Task: estimate the hybrid DFT (HSE06) result for Ti (space group P6/mmm).
Answer: frequency of the lowest Γ-point optical mode (negative values denote imaginary frequencies) 119.1 cm⁻¹

Q: What does DFT-PBEsol give for RbTlSc<sub>2</sub>Te<sub>4</sub> (space group No. 187)?
A: The frequency of the lowest Γ-point optical mode (negative values denote imaginary frequencies) is 34.37 cm⁻¹.

Task: estimate the DFT-PBEsol result for Ti<sub>2</sub>SiN (space group No. 166).
Answer: frequency of the lowest Γ-point optical mode (negative values denote imaginary frequencies) 180.2 cm⁻¹

Q: What does DFT (r2SCAN) give for KMgBiBr<sub>6</sub> (space group No. 149)?
A: The frequency of the lowest Γ-point optical mode (negative values denote imaginary frequencies) is 27.40 cm⁻¹.

Q: What does PET-OMAD-S (machine-learned potential) give for BaPdZn2 (space group R-3m) (+3.6% biaxial strain in the (0001) plane)?
A: The frequency of the lowest Γ-point optical mode (negative values denote imaginary frequencies) is 56.22 cm⁻¹.

Task: estimate the DFT-PBEsol result for Si3GeSn2 (space group I-4m2) (+3% biaxial strain in the (001) plane).
Answer: frequency of the lowest Γ-point optical mode (negative values denote imaginary frequencies) 63.78 cm⁻¹, average κ<sub>L</sub> at 300 K 39.67 W/m-K, phonon thermal conductivity κ<sub>ph</sub> in the plane normal to c at 300 K 44.95 W/m-K and average lattice thermal conductivity of the isotopically pure crystal at 300 K 48.92 W/m-K

Task: estimate the DFT (r2SCAN) result for HgBe<sub>2</sub>SSe<sub>2</sub> (space group No. 156).
Answer: frequency of the lowest Γ-point optical mode (negative values denote imaginary frequencies) 32.06 cm⁻¹

Task: estimate the DFT (r2SCAN) result for CuSn<sub>2</sub>GaO<sub>4</sub> (space group No. 12) (uniaxial [001] strain of +1%).
Answer: frequency of the lowest Γ-point optical mode (negative values denote imaginary frequencies) 81.30 cm⁻¹